Computed values

compound & space group & theory & remark & Bethe–Salpeter O 1s photoabsorption cross section at the lowest-energy peak [Mb] \\
\hline
Na$_{2}$Cd$_{2}$TeO$_{6}$ & C2/m & the Bethe-Salpeter equation for an X-ray absorption spectrum (on r2SCAN's bands) & at one of O's 2 sites & 1.27 \\
(NO)(BF$_{4}$) & Pnma & the Bethe-Salpeter equation for an X-ray absorption spectrum (on r2SCAN's bands) & - & 10.05 \\